Calculated properties

B1 ZnO | r2SCAN+U | volume of the conventional unit cell (Z = 4): 77.68 Å³
copper zinc aluminum fluoride (Cu₂ZnAlF₇) [#74] | r²SCAN | unit-cell volume: 511.7 Å³ | number of atoms in the cell: 44 | volume per atom: 11.63 Å³
HfZr3C4 [P-43m] | GGA-PBE | cell volume: 130.7 Å³ | number of formula units Z: 1
Al4Bi3Sb [I4mm] | HSE (remark: doubtful: it relaxed to a cell whose proportions differ from the given one's by over 8%) | volume of the conventional unit cell: 494.3 Å³ | number of formula units Z: 2
MgSiO₃ [#8] | MACE-MPA-0 (machine-learned potential) | cell volume V (20 atoms): 218.3 Å³
tantalum sulfide (TaS₂) [#166] | rev-vdW-DF2 | cell volume V (hexagonal axes): 348.0 Å³ | number of atoms in the cell: 18
strontium rhodium germanide (SrRh₂Ge₄) [#12] | r²SCAN | volume of the unit cell: 280.4 Å³ | number of formula units Z: 2
rubidium platinum oxide (Rb₂Pt₃O₄) [#166] | HSE | volume of the conventional unit cell (hexagonal axes): 533.0 Å³ | number of formula units Z: 3
intermetallic Ti₃Ir₂In₃ [#189] | r²SCAN | conventional cell volume: 141.3 Å³ | number of atoms in the cell: 8
AlFeBP₃O₁₂ [#147] | PBE0 | cell volume: 405.4 Å³ | number of formula units Z: 2
cesium platinum chloride (Cs₂PtCl₆) [#225] | mBEEF | unit cell volume (36 atoms): 1163 Å³
calcium lead chloride (Ca₂PbCl₆) [#162] | r2SCAN+rVV10 | cell volume V (9 atoms): 258.4 Å³